## Ge1 Ni1 Ta1 [Pnma], (100) surface, 6.2-Å-thick slab
LDA results
near-Fermi-level density of states (DOS, window half-width ≈ 0.2 eV): 1.042 states/eV per atom

## Ag2 Cu5 [I4/mmm]
HSE06 results
near-Fermi-level density of states (DOS, window half-width ≈ 0.2 eV): 0.236 states/eV per atom

## CoIrAg [I4mm], on the lattice of CoNiAg
PBEsol results
near-Fermi-level density of states (DOS, window half-width ≈ 0.2 eV): 1.124 states/eV per atom
⟨vF⟩: 2.902 10⁵ m/s
spin polarization around the Fermi energy: 6.00 %
maximum site-projected spin moment: 0.983 μB

## Au5 Nb1 [Cmmm], biaxially strained by +2% in the (001) plane, cell otherwise fixed
r2SCAN results
near-Fermi-level density of states (DOS, window half-width ≈ 0.2 eV): 0.796 states/eV per atom
E(ε) − E(0): 13.36 meV atom⁻¹
mean in-plane stress (negative in compression): 5.713 GPa

## hexagonal Pd₂Ge [P6̄2m], biaxial ε∥ = +2%, (0001) plane
PBEsol results
near-Fermi-level density of states (DOS, window half-width ≈ 0.2 eV): 0.242 states/eV per atom
E(ε) − E(0): 2.778 meV atom⁻¹
mean in-plane stress (negative in compression): 0.813 GPa

## O4 Ti1 V1 [I4₁md], (100) surface, 9.7-Å-thick slab
PBEsol results
near-Fermi-level density of states (DOS, window half-width ≈ 0.2 eV): 0.268 states/eV per atom
spin polarization around the Fermi energy: 94.49 %
maximum site-projected spin moment: 1.322 μB

## rock-salt TaC [Fm3̄m]
MS2 results
near-Fermi-level density of states (DOS, window half-width ≈ 0.2 eV): 0.303 states/eV per atom
⟨vF⟩: 9.838 10⁵ m/s

## Co1 Ga4 Sc5 [P4/mmm], biaxial ε∥ = -2%, (001) plane
LDA results
near-Fermi-level density of states (DOS, window half-width ≈ 0.2 eV): 0.515 states/eV per atom
spin polarization around the Fermi energy: -1.06 %
maximum site-projected spin moment: 0.532 μB